Computed values

| Formula | Space group | Theory | Result |
|---|---|---|---|
| InGaSeS2 | No. 36 | HSE06+D3 | conventional cell volume (Z = 4) 449.2 Å³ |
| Cd2Au | No. 140 | LDA | conventional cell volume 234.3 Å³; number of atoms in the cell 12; volume per atom 19.52 Å³ |
| Ag3Sb | No. 59 | PBE | conventional cell volume 159.2 Å³; number of formula units Z 2 |
| Sr7GaTi6Ir2O24 | No. 1 | r²SCAN | conventional cell volume (40 atoms) 477.6 Å³ |
| La2TeO6 | P21 | r²SCAN | conventional cell volume 837.0 Å³; number of formula units Z 6; volume per atom 15.50 Å³ |
| FeNiAl2Si | No. 156 | r²SCAN | conventional cell volume 65.35 Å³; number of formula units Z 1; volume per atom 13.07 Å³ |
| Zn3GeO4 | No. 160 | SevenNet-0 (machine-learned potential) | conventional cell volume (hexagonal axes, Z = 3) 308.1 Å³; volume per atom 12.84 Å³ |
| K2PtF4 | No. 139 | MACE-MPA-0 (machine-learned potential) | conventional cell volume 268.7 Å³; number of formula units Z 2; volume per atom 19.19 Å³ |